Calculations on TiAgF6 in P-1 with SevenNet-l3i5 (machine-learned potential) yield a unit cell volume of 125.7 Å³ and a number of formula units Z of 1.

Calculations on Cu2HgSiSe2Te2 in Fmm2 with PET-MAD-S 1.6 (machine-learned potential) yield a unit cell volume (32 atoms) of 810.2 Å³.

Calculations on NbMo2 in P-3m1 with PET-OMat-S (machine-learned potential) yield a unit cell volume (3 atoms) of 49.58 Å³ and a volume per atom of 16.53 Å³.

Calculations on Zr6BSnSi in P-6 with PET-OMat-S (machine-learned potential) yield a unit cell volume of 178.1 Å³ and a number of formula units Z of 1.